First-principles data

AlB2-type NbB2 by r2SCAN meta-GGA -> unit cell volume (3 atoms) 27.69 Å³
Zr3Ru3Ge2Si (space group P-62m, #189) by r2SCAN meta-GGA -> cell volume 146.2 Å³, number of atoms in the cell 9
BeCuGaSe3 (space group Cc, #9) by MACE-MPA-0 (machine-learned potential) -> unit cell volume (Z = 4) 499.9 Å³
AuCuIn2Sn4 (space group P3m1, #156) by BEEF-vdW -> cell volume V (Z = 1) 213.8 Å³